Simulation summary

YbMgNiH4 in P213; r2SCAN; rms displacement along one axis at 0 K (Yb): 0.045 Å; rms displacement along one axis at 0 K (Mg): 0.056 Å; rms displacement along one axis at 0 K (Ni): 0.045 Å; rms displacement along one axis at 0 K (H): 0.143 Å